First-principles data

SiO2(001) (I-42d) grown on rhombohedral InSe(0001)
functional: r2SCAN+rVV10
closest atomic contact across the interface: 2.10 Å

P21/c Co2Al9(011) on I41/amd CaCrO4(110)
functional: r2SCAN+rVV10
closest atomic contact across the interface: 1.74 Å
interfacial dipole shift: -1.07 eV

I4/mmm In(001) on Pc Ag2ZnSiS4(010)
functional: r2SCAN+rVV10
closest atomic contact across the interface: 2.70 Å
interfacial dipole shift: -0.809 eV

rutile IrO2(110) grown on spinel ZnRh2O4(100)
functional: r2SCAN+rVV10
closest atomic contact across the interface: 1.96 Å
interfacial dipole shift: 0.819 eV